Computed values

r2SCAN+U+rVV10 predicts that triclinic C12H18MnO14S2 in P-1 has an elastic constant (C45) of 5.9 GPa, an elastic constant (C46) of 4.2 GPa and an elastic constant (C56) of 2.1 GPa.
r2SCAN+rVV10 predicts that Pnma SrCaSi(100) on Fd-3m silicon(111) has a shortest distance across of 2.51 Å.